Computed values

Formula	Space group	Functional	Ratio of the lowest phonon gap's upper edge to its lower (1 if there is no gap) by a learned potential	Zero-point energy by a learned potential [meV per atom]	Vibrational entropy at 298 K by a learned potential [J/(mol K)]	experimental value
hexagonal Sc₂Si	#189	PET-OMat, harmonic, on a structure that the potential relaxed and DFT didn't	1.07	36.5	87.3	-
monoclinic NaBaO₃	#12	a learned potential, harmonic, on a structure that the potential relaxed and DFT didn't	2.21	48.7	136.0	-
Sr3ScInSb4	Pnnm	PET-MAD, harmonic, on a structure that the potential relaxed and DFT didn't	1.04	20.5	389.7	-
monoclinic GaVO₄	#12	a learned potential, harmonic, on a structure that the potential relaxed and DFT didn't	1	76.5	102.0	-
tetragonal LiBeAs	#129	a learned potential, harmonic, on a structure that the potential relaxed and DFT didn't	1.05	53.4	66.6	-
cubic Dy₃Ga₅O₁₂	#230	a learned potential, harmonic, on a structure that the potential relaxed and DFT didn't	1.05	67.6	376	-
ilmenite-type MgGeO₃	-	a learned potential, harmonic, on a structure that the potential relaxed and DFT didn't	1	82.0	67.0	MgGeO3 (phase not stated): standard entropy = 70.5 J/(mol K) (298 K)
orthorhombic YAg₃PdO₄	#62	PET-MAD, harmonic, on a structure that the potential relaxed and DFT didn't	1.13	49.0	261.0	-
monoclinic Ca₂V₂O₇	#12	a learned potential, harmonic, on a structure that the potential relaxed and DFT didn't	1.06	71.5	223	Ca2V2O7 (P-1): standard entropy = 52.7 cal/(mol K) (298 K)
hexagonal IrB	#187	a learned potential, harmonic, on a structure that the potential relaxed and DFT didn't	1.66	61.6	45.6	-
Ta3WOsB2	Amm2	a learned potential, harmonic, on a structure that the potential relaxed and DFT didn't	2.18	51.9	179.9	-
Ba2Gd2Cu2Ti2O11	Pmc21	a learned potential, harmonic, on a structure that the potential relaxed and DFT didn't	1.07	59.1	410	-
YRu2SiC	Cmcm	a learned potential, harmonic, on a structure that the potential relaxed and DFT didn't	1.06	53.2	120.0	-
orthorhombic Ni₃GaP₃	#44	a learned potential, harmonic, on a structure that the potential relaxed and DFT didn't	1.08	45.9	179.2	-
cubic LiBC₄N₄	#215	a learned potential, harmonic, on a structure that the potential relaxed and DFT didn't	1.56	117.7	200	-
monoclinic Ba₃HfSe₅	#15	PET-MAD, harmonic, on a structure that the potential relaxed and DFT didn't	1	19.8	403.2	-
tetragonal Mg₂₄Zn₄Ni₃SnO₃₂	#139	a learned potential, harmonic, on a structure that the potential relaxed and DFT didn't	1	68.4	1005	-
monoclinic Ag₂CuSbO₄	#14	PET-MAD, harmonic, on a structure that the potential relaxed and DFT didn't	1.28	53.3	212.0	-
monoclinic CuFeHf₂O₆	#14	PET-OMat, harmonic, on a structure that the potential relaxed and DFT didn't	1	62.8	212	-
tetragonal Ba₅SbI₄	#87	a learned potential, harmonic, on a structure that the potential relaxed and DFT didn't	1	14.6	519	-
orthorhombic Sc₃Se₄	#65	a learned potential, harmonic, on a structure that the potential relaxed and DFT didn't	1	32.2	225.4	-
orthorhombic HfGeS₃	#62	a learned potential, harmonic, on a structure that the potential relaxed and DFT didn't	1.17	37.8	156.5	-
monoclinic Y₂ZnRuO₆	#11	PET-OMat, harmonic, on a structure that the potential relaxed and DFT didn't	1	59.5	203	-
Mo3PN4	R3m	PET-MAD, harmonic, on a structure that the potential relaxed and DFT didn't	1.12	77.4	122.4	-
hexagonal Ge₂MoN₄	#194	PET-MAD, harmonic, on a structure that the potential relaxed and DFT didn't	1.22	85.5	100.1	-
tetragonal CrNbO₄	#119	a learned potential, harmonic, on a structure that the potential relaxed and DFT didn't	1.15	74.0	99.6	-
monoclinic RhZn₃Sb₃	#11	PET-MAD, harmonic, on a structure that the potential relaxed and DFT didn't	1	21.4	296.8	-
tetragonal Ba₂Cu₂Se₃	#90	PET-MAD, harmonic, on a structure that the potential relaxed and DFT didn't	1	22.4	299.6	-
monoclinic RuB₂₆N₂₇	#8	a learned potential, harmonic, on a structure that the potential relaxed and DFT didn't	1.01	153.0	405	-
orthorhombic Mg₂Sc₂O₅	#63	PET-MAD, harmonic, on a structure that the potential relaxed and DFT didn't	1	69.7	142.2	-
rhombohedral La₅Y₂Ga₇O₂₁	#146	a learned potential, harmonic, on a structure that the potential relaxed and DFT didn't	1.05	61.8	728	-
orthorhombic ordered K₀.₇₅Na₀.₂₅GaO₂	#29	a learned potential, harmonic, on a structure that the potential relaxed and DFT didn't	1.06	60.1	92.8	-